First-principles data

According to DFT-PBEsol, MgCdZn2S4 in R3m, #160 ([11-20] axis strained uniaxially by -3.6%) has a volume per atom of 21.1 Å³/atom.